Computed values

With DFT (r2SCAN), we obtain for Mg8Cu5AuGe2 (C2/m) (at 2 GPa) a longest distance from Au to its first shell of neighbours of 2.746 Å and a change in volume of -2.525 %.
With DFT (r2SCAN), we obtain for calcium gold antimonide (CaAuSb) (P63mc) (uniaxial strain ∥ [1-100]: +2.4%) (remark: doubtful: two programs disagree under PBEsol) a longest distance from Au to its first shell of neighbours of 3.505 Å.